According to HSE03, the (11-20) surface plane of Y2NiAs2 (P6_3/mmc, #194) (6.1 Å thick film) has a surface EA of 3.61 eV.

At the SOGGA level, KLaS2 (R-3m, #166) (+1.5% uniaxial strain parallel to [1-100]) shows a lowest optical phonon frequency at Γ (imaginary shown as negative) of 94.99 1/cm.

At the r2SCAN meta-GGA level, Cu4ZnAl3 (Pmma, #51) shows an unscreened plasma frequency of 6.42 eV, a r.m.s. Fermi speed of 10.8 ×10⁵ m/s, a λ × ρ0 of 13.5 ×10⁻¹⁶ Ω m², a minimum unscreened plasma frequency of 6.10 eV, an ωp,max of 6.94 eV and an electrical resistivity times electron mean free path (ρ·λ) for transport along the best axis of 12.3 ×10⁻¹⁶ Ω m².

According to r2SCAN+U, Cr2TeO6 (P42/mnm) has an electron occupation of the 3d subshell per chromium atom of 4.0, a barycentre of the filled part of the Cr 3d band referenced to the valence band edge Ev of -2.31 eV, an electron occupation of the 5s subshell per tellurium atom of 0.7, a barycentre of the filled part of the Te 5s band referenced to the valence band edge Ev of -10.61 eV, an electron occupation of the 5p subshell per tellurium atom of 1.2 and a barycentre of the filled part of the Te 5p band referenced to the valence band edge Ev of -6.59 eV.

At the r2SCAN+rVV10 level, BaSrPd (P3m1, #156) shows a magnitude of e²qQ/h at the Sr site of 4.79 MHz, a highest pure quadrupole resonance frequency of strontium of 0.799 MHz, a Vzz at the Pd nucleus of -0.20 ×10²¹ V/m², a Pd quadrupolar asymmetry parameter ηQ of 0.00, a magnitude of e²qQ/h at the Pd site of 3.12 MHz and a highest pure quadrupole resonance frequency of palladium of 0.935 MHz.

At the r2SCAN meta-GGA level, Ti3S4 (P63/m) shows a (1/ρ)(dρ/dT) at 300 K of 0.40 % per K, a volume resistivity at 77 K of 6.8 μΩ·cm, an electrical resistivity ρ at 300 K of a 8 nm wire oriented along the most favourable of the three axes of 94 μΩ·cm, a current-weighted average electron MFP ⟨ℓ⟩ at 300 K of 7.0 nm, a Drude momentum relaxation time at 300 K of 21 fs and an electronic thermal conductivity from the Wiedemann–Franz law at 300 K of 10 W m⁻¹ K⁻¹.

At the HSE06 hybrid DFT level, Bi2BeTaVO9 (Cm, #8) shows a computed E_gap of 2.44 eV.

According to r2SCAN+rVV10, monolayer InSe on W(111) (remark: the sheet didn't stay whole) has a rigid work of separation of 3.61 J/m², an interfacial separation d_int of 1.70 Å, a work function Φ of the contact of 4.22 eV and a vacuum level shift on adding the 2D layer of 0.943 eV.

According to r2SCAN meta-GGA, the (130) surface plane of MgTa2N4 (Cmcm, #63) has a surface energy of 1.49 J/m².

According to r2SCAN meta-GGA, Ti3NbMn (C2/m, #12) has an unscreened plasma frequency of 1.78 eV, a r.m.s. Fermi speed of 1.46 ×10⁵ m/s, a λ × ρ0 of 24.6 ×10⁻¹⁶ Ω m², a minimum unscreened plasma frequency of 1.49 eV, an ωp,max of 1.93 eV and an electrical resistivity times electron mean free path (ρ·λ) for transport along the best axis of 21.8 ×10⁻¹⁶ Ω m².

According to r2SCAN meta-GGA, TiNb3Be2B6 (P6/mmm) has a total magnetic moment per atom of 0.00 μB per atom.

According to r2SCAN meta-GGA, MnGe (P6/mmm, #191) has a G of 85 GPa and a modulus of elasticity in tension of 208 GPa.